monoclinic lithium fluorosulfate in C2/m, no. 12, electron carriers by HSE06 + SOC → largest ratio of power factor to scattering time at 300 K 3.3 ×10¹⁰ W/(m K² s), largest ratio of power factor to scattering time at 600 K 9.1 ×10¹⁰ W/(m K² s), largest ratio of power factor to scattering time at 900 K 16 ×10¹⁰ W/(m K² s)
Sr2Sn in Pnma, holes by HSE06 + SOC → largest ratio of power factor to scattering time at 300 K 4.7 ×10¹⁰ W/(m K² s), largest ratio of power factor to scattering time at 600 K 10 ×10¹⁰ W/(m K² s), largest ratio of power factor to scattering time at 900 K 13 ×10¹⁰ W/(m K² s)